compound & space group & system & measured & method & mean coefficient of linear thermal expansion at T = 300 K [ppm/K] & macroscopic Grüneisen parameter at 300 K & isobaric heat capacity at 300 K [J/(mol K)] & entropy at 298.15 K [J/(mol K)] \\
\hline
Na3ScIn2S6 & #12 & - & - & PET-OMAD-S (machine-learned potential) & 19.36 & 1.496 & 286.4 & 378.5 \\
LuAsO4 & I41/amd & - & - & PET-OMAD-S (machine-learned potential) & -1.260 & -0.178 & 114.90 & 133.32 \\
face-centered cubic gold (Au) & - & under 6 GPa & Au (Fm-3m) at ambient pressure: Grüneisen parameter = 2.97; Au (fcc, Fm-3m) at ambient pressure: linear thermal expansion coefficient = 14 10⁻⁶/K (298 K), heat capacity = 25.4 J/(mol K), standard entropy = 47.4 J/(mol K) (298 K) & PBEsol & 11.42 & 2.906 & 25.33 & 45.55 \\
IrRh & P4/mmm & - & - & PET-OMAD-S (machine-learned potential) & 6.493 & 2.284 & 47.90 & 64.26 \\